Computed values

phosphorus sesquisulfide (Pnma, orthorhombic) was studied in r²SCAN+D4, where its net magnetic moment per f.u. equals 0.00 Bohr magnetons. intermetallic MnPd3 (R-3m, rhombohedral) was studied in DFT-LDA (remark: another spin order may be lower), where its magnetic moment per formula unit equals 4.33 μB. Ag1 B2 O16 S4 (P-1, triclinic) was studied in r2SCAN meta-GGA, where its magnetic moment equals 1.00 μB/formula unit. samarium thallium telluride (Sm2TlTe) (R-3m, rhombohedral) was studied in r²SCAN+rVV10 (remark: 4f moments left out), where its net moment per formula unit equals 0.00 μB. copper pyrophosphate (Cmcm, orthorhombic) was studied in r²SCAN+rVV10, where its total magnetic moment per formula unit equals 0.00 μB. niobium diphosphide (C2/m, monoclinic) was studied in r2SCAN meta-GGA, where its magnetic moment equals 0.00 μB/formula unit. Within PBEsol+SOC, Ge1 Mn6 Nb4 Si1 (P-3m1, trigonal) (remark: another spin order may be lower) is found to have a total spin moment per formula unit of 5.96 μB. Within r2SCAN meta-GGA, intermetallic YSc2Mg (I4/mmm, tetragonal) is found to have a net moment per formula unit of 0.00 μB.